DFT results

With r2SCAN, we obtain for La2Te4O11 [C2/c] a highest phonon frequency of 813 cm-1, a highest longitudinal phonon frequency at gamma of 813 cm-1, a mean phonon frequency of 313 cm-1, a Debye temperature of the mean phonon frequency of 600 K, a widest phonon gap of 142 cm-1 and a zero point energy of 58.1 meV/atom. With r2SCAN, we obtain for SrAlSiH [P3m1, trigonal] a highest phonon frequency of 1368 cm-1, a highest longitudinal phonon frequency at gamma of 1356 cm-1, a mean phonon frequency of 415 cm-1, a Debye temperature of the mean phonon frequency of 797 K, a widest phonon gap of 398 cm-1 and a zero point energy of 77.2 meV/atom. Calculations on MnCrO3 [P-1] with r2SCAN+U yield a highest phonon frequency of 704 cm-1, a highest longitudinal phonon frequency at gamma of 694 cm-1, a mean phonon frequency of 396 cm-1, a Debye temperature of the mean phonon frequency of 759 K, a widest phonon gap of 10 cm-1 and a zero point energy of 73.6 meV/atom. With r2SCAN+U, we obtain for CaVF4 (calcium vanadium fluoride) [I41md, tetragonal] a highest phonon frequency of 531 cm-1, a highest longitudinal phonon frequency at gamma of 531 cm-1, a mean phonon frequency of 265 cm-1, a Debye temperature of the mean phonon frequency of 508 K, a widest phonon gap of 0 cm-1 and a zero point energy of 49.2 meV/atom. Calculations on K2CdAu4S4 (potassium cadmium gold sulfide) [Ibam, orthorhombic] with r2SCAN yield a highest phonon frequency of 359 cm-1, a highest longitudinal phonon frequency at gamma of 359 cm-1, a mean phonon frequency of 148 cm-1, a Debye temperature of the mean phonon frequency of 285 K, a widest phonon gap of 58 cm-1 and a zero point energy of 27.6 meV/atom. Calculations on HfTaMoO6 (hafnium tantalum molybdenum oxide) [P-31c, trigonal] with r2SCAN+U yield a highest phonon frequency of 753 cm-1, a mean phonon frequency of 367 cm-1, a Debye temperature of the mean phonon frequency of 704 K, a widest phonon gap of 40 cm-1, a zero point energy of 68.3 meV/atom and an isochoric specific heat at 298 K of 0.307 J/(g K). With r2SCAN+rVV10, we obtain for Y2Te3 (yttrium telluride) [Fddd, orthorhombic] a highest phonon frequency of 202 cm-1, a highest longitudinal phonon frequency at gamma of 202 cm-1, a mean phonon frequency of 112 cm-1, a Debye temperature of the mean phonon frequency of 216 K, a widest phonon gap of 0 cm-1 and a zero point energy of 20.9 meV/atom. With r2SCAN+rVV10, we obtain for AsS2 [P-1] a highest phonon frequency of 483 cm-1, a mean phonon frequency of 206 cm-1, a Debye temperature of the mean phonon frequency of 395 K, a widest phonon gap of 78 cm-1, a zero point energy of 38.3 meV/atom and an isochoric specific heat at 298 K of 0.485 J/(g K). Calculations on YBO3 [Cmcm, orthorhombic] with r2SCAN yield a highest phonon frequency of 1207 cm-1, a mean phonon frequency of 514 cm-1, a Debye temperature of the mean phonon frequency of 986 K, a widest phonon gap of 51 cm-1, a zero point energy of 95.6 meV/atom and an isochoric specific heat at 298 K of 0.528 J/(g K). With r2SCAN, we obtain for SmVO4 [I41/amd] a highest phonon frequency of 962 cm-1, a highest longitudinal phonon frequency at gamma of 960 cm-1, a mean phonon frequency of 381 cm-1, a Debye temperature of the mean phonon frequency of 732 K, a widest phonon gap of 266 cm-1 and a zero point energy of 70.9 meV/atom. Calculations on Ba2Mn2As2O [C2/m, monoclinic] with r2SCAN yield a highest phonon frequency of 526 cm-1, a highest longitudinal phonon frequency at gamma of 526 cm-1, a mean phonon frequency of 161 cm-1, a Debye temperature of the mean phonon frequency of 308 K, a widest phonon gap of 195 cm-1 and a zero point energy of 29.9 meV/atom. With r2SCAN+U, we obtain for SrFe2(SO3)4 [P2/m, monoclinic] a highest phonon frequency of 1079 cm-1, a mean phonon frequency of 421 cm-1, a Debye temperature of the mean phonon frequency of 808 K, a widest phonon gap of 115 cm-1, a zero point energy of 78.3 meV/atom and an isochoric specific heat at 298 K of 0.645 J/(g K). With r2SCAN, we obtain for LaBiSnO6 (lanthanum bismuth tin oxide) [P-31c, trigonal] a highest phonon frequency of 634 cm-1, a mean phonon frequency of 326 cm-1, a Debye temperature of the mean phonon frequency of 626 K, a widest phonon gap of 66 cm-1, a zero point energy of 60.7 meV/atom and an isochoric specific heat at 298 K of 0.315 J/(g K). With r2SCAN, we obtain for intermetallic BaAg5 [P6/mmm, hexagonal] a highest phonon frequency of 180 cm-1, a mean phonon frequency of 91 cm-1, a Debye temperature of the mean phonon frequency of 175 K, a widest phonon gap of 0 cm-1, a zero point energy of 16.9 meV/atom and an isochoric specific heat at 298 K of 0.217 J/(g K). Calculations on SrPS4 [P-1, triclinic] with r2SCAN+rVV10 yield a highest phonon frequency of 637 cm-1, a highest longitudinal phonon frequency at gamma of 637 cm-1, a mean phonon frequency of 244 cm-1, a Debye temperature of the mean phonon frequency of 468 K, a widest phonon gap of 98 cm-1 and a zero point energy of 45.3 meV/atom. With r2SCAN, we obtain for La3ONSe2 [C2/m, monoclinic] a highest phonon frequency of 582 cm-1, a highest longitudinal phonon frequency at gamma of 582 cm-1, a mean phonon frequency of 195 cm-1, a Debye temperature of the mean phonon frequency of 373 K, a widest phonon gap of 33 cm-1 and a zero point energy of 36.2 meV/atom. Calculations on Na2CrCl4 [P21/c] with r2SCAN+U yield a highest phonon frequency of 333 cm-1, a highest longitudinal phonon frequency at gamma of 333 cm-1, a mean phonon frequency of 155 cm-1, a Debye temperature of the mean phonon frequency of 297 K, a widest phonon gap of 18 cm-1 and a zero point energy of 28.8 meV/atom. With r2SCAN+rVV10, we obtain for BaHfSe3 (barium hafnium selenide) [P-1, triclinic] (remark: may be too low, without LO-TO splitting) a highest phonon frequency of 236 cm-1. With r2SCAN, we obtain for Sr2Cu(HSeO3)2(SeO3)2 [P-1, triclinic] a highest phonon frequency of 3421 cm-1, a highest longitudinal phonon frequency at gamma of 3421 cm-1, a mean phonon frequency of 470 cm-1, a Debye temperature of the mean phonon frequency of 902 K, a widest phonon gap of 2215 cm-1 and a zero point energy of 87.4 meV/atom. With r2SCAN, we obtain for SrAg2O3 (strontium silver oxide) [Pmmn, orthorhombic] (remark: has imaginary modes; may be too low, without LO-TO splitting) a highest phonon frequency of 518 cm-1. With r2SCAN+rVV10, we obtain for CrMoS4 (chromium molybdenum sulfide) [P-6m2, hexagonal] (remark: may be too low, without LO-TO splitting) a highest phonon frequency of 474 cm-1. With r2SCAN, we obtain for Er2O2Se [P-3m1, trigonal] a highest phonon frequency of 569 cm-1, a highest longitudinal phonon frequency at gamma of 568 cm-1, a mean phonon frequency of 254 cm-1, a Debye temperature of the mean phonon frequency of 488 K, a widest phonon gap of 71 cm-1 and a zero point energy of 47.3 meV/atom. Calculations on PdSe2O5 [C2/c] with r2SCAN+rVV10 yield a highest phonon frequency of 842 cm-1, a highest longitudinal phonon frequency at gamma of 841 cm-1, a mean phonon frequency of 365 cm-1, a Debye temperature of the mean phonon frequency of 700 K, a widest phonon gap of 98 cm-1 and a zero point energy of 67.9 meV/atom. Experimentally, AlP (F-43m) has a zone-centre LO phonon of 62 meV (listed as maximum phonon energy) and a Debye temperature of 687 K (300 K). Calculations on AlP (aluminum phosphide) [P42/mnm, tetragonal] with r2SCAN yield a highest phonon frequency of 521 cm-1, a highest longitudinal phonon frequency at gamma of 521 cm-1, a mean phonon frequency of 302 cm-1, a Debye temperature of the mean phonon frequency of 579 K, a widest phonon gap of 0 cm-1 and a zero point energy of 56.1 meV/atom.